We ran r²SCAN on YSiH (I41/amd, No. 141) and found that its total spin moment per formula unit is 0.00 μB.

When KMnP (P4/nmm) is calculated with r²SCAN+rVV10, the total spin moment per formula unit is 0.00 μB.

When the scandium manganese zinc oxide ScMn3ZnO8 (P63mc, No. 186) is calculated with PBE+U (remark: another spin order may be lower), the total magnetic moment per formula unit is 10.00 μB.

We ran r²SCAN+U on the rubidium vanadium oxide Rb2VO3 (Cmce, No. 64) and found that its magnetic moment is 0.00 μB per formula unit.

We ran r²SCAN on the strontium lead hafnium oxide SrPbHf2O6 (Pmn21, No. 31) and found that its magnetic moment is 0.00 μB/formula unit.

When the tantalum vanadium carbide TaV2C (Cmcm, No. 63) is calculated with r²SCAN, the magnetic moment is 0.00 μB per formula unit.

When NaBiTeSe (F-43m, No. 216) is calculated with r²SCAN+rVV10, the total magnetic moment is 0.00 μB/formula unit.

When the lanthanum hafnium germanide LaHfGe (I4/mmm, No. 139) is calculated with r²SCAN, the total magnetic moment per formula unit is 1.6 μB.

When Li2CaZn intermetallic (Fm-3m, No. 225) is calculated with r²SCAN, the net magnetic moment per f.u. is 0.00 μB.

We ran r²SCAN+rVV10 on the cesium americium chloride Cs3Am2Cl8 (P-1, No. 2) and found that its total spin moment is 13.0 μB/formula unit.

We ran r²SCAN on the lithium iron palladium oxide Li2FePdO4 (P2/m, No. 10) and found that its net moment per formula unit is 0.00 μB.

When Co3Ni2Ag3 (Cmmm) is calculated with r²SCAN (remark: another spin order may be lower), the total magnetic moment per formula unit is 7.00 μB.

When CrFeCl3Br3 (R3, No. 146) is calculated with r²SCAN+rVV10 (remark: another spin order may be lower), the magnetic moment is 2.04 μB/formula unit.

We ran r²SCAN on the cesium rubidium vanadium oxide CsRbVO3 (Cmce, No. 64) and found that its magnetic moment is 0.00 μB per formula unit.

When the mercury aluminum telluride HgAl2Te4 (I-4, No. 82) is calculated with HSEsol, the total magnetic moment is 0.00 μB per formula unit.

We ran optB86b-vdW on Mn3Sn intermetallic (P63/mmc, No. 194) (remark: other calculations of this phase find no net moment) and found that its net magnetic moment is 5.21 μB per formula unit.

When the barium bismuth iridium oxide Ba2BiIrO6 (R-3, No. 148) is calculated with r²SCAN, the total magnetic moment per formula unit is 0.00 μB.

When the iron vanadium oxide FeVO3 (P21/c, No. 14) is calculated with r²SCAN+U, the total magnetic moment is 3.0 μB per formula unit.

When VRuFePt intermetallic (Pmmm, No. 47) is calculated with PBEsol (remark: doubtful), the net magnetic moment is 1.35 μB per formula unit.

We ran r²SCAN+rVV10 on cadmium chloride (CdCl2) (P63mc, No. 186) and found that its net magnetic moment per f.u. is 0.00 μB.

We ran vdW-DF3-opt2 on SnBiAsTe (P-3m1, No. 164) and found that its total spin moment is 0.00 μB per formula unit.

We ran r²SCAN on scandium oxysulfide (Sc2O2S) (P63/mmc, No. 194) and found that its magnetic moment per formula unit is 0.00 μB.

We ran HSEsol on the magnesium tantalum nitride Mg2TaN3 (Cmc21, No. 36) and found that its total magnetic moment is 0.00 μB per formula unit.

When the lanthanum ruthenium aluminum oxide La3RuAl2O9 (P4/mmm, No. 123) is calculated with PBEsol (remark: doubtful), the total spin moment is 0.24 μB/formula unit.

We ran HSEsol on PrAg16Ga8Al7Se32 (P1, No. 1) (remark: 4f moments left out) and found that its total spin moment is 0.00 μB per formula unit.

When KNa(BH4)2 (R-3m, No. 166) is calculated with r²SCAN, the magnetic moment per formula unit is 0.00 μB.

We ran r²SCAN on Fe3Ni12Si (P4/mmm) and found that its total magnetic moment is 16.81 μB per formula unit.

When L21 Pd2MnAl is calculated with r²SCAN (remark: the magnetic order is undecided), the magnetic moment is 4.37 μB/formula unit.

We ran TM on Co2Pd3Mn4 intermetallic (C2/m, No. 12) (remark: another spin order may be lower) and found that its total spin moment per formula unit is 17.26 μB.

When Fe2CoPt2 (I4mm) is calculated with WC (remark: another spin order may be lower), the total spin moment is 7.80 μB/formula unit.

When the iron ruthenium aluminum boride FeRu4AlB2 (P-6m2, No. 187) is calculated with r²SCAN, the net moment per formula unit is 0.00 μB.

We ran r²SCAN on Cu4ZnFeGe2S8 (Amm2) and found that its magnetic moment per formula unit is 0.00 μB.